Task: estimate the r2SCAN+U result for tetragonal CuEuTeF [P4/nmm, No. 129].
Answer: mean local plus induced spin moment per Eu atom 6.99 Bohr magnetons

Task: estimate the PET-MAD-S 1.6+D3(BJ) (machine-learned potential) result for tetragonal indium gallium aluminum antimonide In$_{4}$GaAl$_{3}$Sb$_{8}$ [I-4m2, No. 119].
Answer: formation energy from the elements -0.2 eV/atom

Q: What does r2SCAN+rVV10 give for the (100) surface of monoclinic cerium ytterbium sulfide CeYb$_{3}$S$_{6}$ [P2$_{1}$/m, No. 11] (outermost layer S, subsurface Yb)?
A: The local magnetic moment of the topmost Yb atoms is 0.56 Bohr magnetons and the local magnetic moment of the topmost Ce atoms is 0.10 Bohr magnetons.

Q: What does HSE06 give for Ca on Ga's site next to F on N's site in wurtzite GaN [P63mc] (remark: shallow levels aren't counted)?
A: The most positive stable net charge is 1 e and the lowest stable charge state is -1 e.

Q: What does r2SCAN+rVV10 with HSE06 band edges give for Pn-3m Cu2O(110) on Fd-3m Mg2GeO4(110), fit 2?
A: The valence band offset ΔE$_{v}$ (positive if lower in Mg$_{2}$GeO$_{4}$) is 2.60 eV and the conduction band offset ΔE$_{c}$ (positive if lower in Mg$_{2}$GeO$_{4}$) is -0.695 eV.

Task: estimate the r2SCAN result for monoclinic nickel germanide NiGe [C2/m, No. 12].
Answer: reflectance at a wavelength of 450 nm 44 %, reflectance at a wavelength of 550 nm 52 %, reflectance at a wavelength of 633 nm 55 % and reflectance at a wavelength of 650 nm 56 %

Task: estimate the r2SCAN+U result for monoclinic FeAs$_{2}$O$_{6}$ [C2/m, No. 12] (absolute temperature 600 K).
Answer: percentage ratio of third-order to harmonic forces under classical thermal sampling 15, 4ph percentage of the scattering rate of heat-carrying modes 8 and off-diagonal contribution to lattice thermal conductivity in percent 5

Task: estimate the r2SCAN result for monoclinic K$_{3}$Rb$_{2}$IO$_{6}$ [C2/m, No. 12].
Answer: m$_{h}$* (20° from c) 5.6 m_e, effective mass of holes at 20° to the bc-plane normal 16 m_e and hole effective mass along the b axis 43 m_e

Task: estimate the r2SCAN with HSE06 band edges result for WP2 on Si(111) (remark: this method failed its lab check).
Answer: Schottky barrier to the conduction band 0.48 eV and Schottky barrier to the valence band 0.64 eV

Q: What does HSE06+D3(BJ) give for trigonal Mo$_{3}$S$_{4}$Te$_{2}$ [P3m1, No. 156]?
A: The formation energy from the elements is -0.7 eV/atom.

Task: estimate the r2SCAN result for tetragonal Y-Pd-Ag compound Y$_{3}$Pd$_{12}$Ag [P4/mmm, No. 123].
Answer: real dielectric function ε$_{1}$(633 nm) 7.5 and imaginary part of the dielectric function at 633 nm 15

Q: What does r2SCAN+rVV10 give for orthorhombic yttrium copper oxide YCuO$_{3}$ [Pbcm, No. 57]?
A: The calculated band gap is 1.3 eV.